DFT results

Formula; Symmetry; Method; Result
Ga6N2P3Sb; Pm, No. 6; r²SCAN; "cell volume 216.6 Å³; number of formula units Z 1"
RbTaO3; Cmcm, No. 63; r²SCAN; "cell volume 304.8 Å³; number of formula units Z 4"
SrF2; P4/nmm, No. 129; HISS; "cell volume 90.54 Å³; number of formula units Z 2; volume per atom 15.09 Å³"
delta-Al3Ni2; P-3m1, No. 164; EAM (force field); cell volume (Z = 1) 78.66 Å³
Mg3Ge9B36C; R3m, No. 160; HSEsol; "cell volume (hexagonal axes) 1470 Å³; number of atoms in the cell 147"
LaSiI; P-3m1, No. 164; r2SCAN+rVV10; "cell volume (Z = 2) 182.8 Å³; volume per atom 30.47 Å³"
Sc2Ti3CN4; R-3m, No. 166; r²SCAN; "cell volume (hexagonal axes) 308.1 Å³; number of atoms in the cell 30"
CoPtNi2Si5; P3m1; r²SCAN; "cell volume 119.7 Å³; number of atoms in the cell 9"